Q: What does r2SCAN+SOC give for BiPdSbO₆ (space group P312) (remark: The undoped crystal's own electrons and holes change the coefficient by 10 μV/K or more up to 10¹⁹ per cm³ at 900 K, and the second set's often at heavier doping and lower temperature too. Those values hang on the gap, and on giving electrons and holes the same relaxation time. r2SCAN usually makes a gap too narrow. HSE06 gives these bands a gap of 1.62 eV)?
A: The Seebeck coefficient at zero doping and T = 600 K is -434 μV/K and the Seebeck coefficient at zero doping and T = 900 K is -299 μV/K.

Q: What does r2SCAN+SOC give for Ti₂Ni₂AlSb (space group I4̄2d) (remark: The undoped crystal's own electrons and holes change the coefficient by 10 μV/K or more up to 10¹⁹ per cm³ at 600 K and up to 10²⁰ at 900 K, and the second set's often at heavier doping and lower temperature too. Those values, of which some even have their sign reversed, hang on the gap, and on giving electrons and holes the same relaxation time. HSE06 gives these bands a gap of 0.79 eV)?
A: The Seebeck coefficient at zero doping and T = 600 K is -326 μV/K and the Seebeck coefficient at zero doping and T = 900 K is -269 μV/K.